Computed values

Calculations on NiRuP (space group F4̄3m) with r2SCAN yield a reflectance (450 nm) of 45 %, a reflectance (550 nm) of 56 %, a reflectance (633 nm) of 57 % and a reflectance (650 nm) of 59 %.